Formula	Symmetry	System	Theory	Wavenumber of the lowest-lying optical phonon at the Brillouin zone centre (negative if imaginary) [cm^-1]
IrAg7	Fm-3m	+1.5% biaxial strain in the (001) plane	DFT (PBEsol)	72.27
Cu2Si	Fm-3m	on the lattice of Cu2Ge	DFT (LDA)	145.8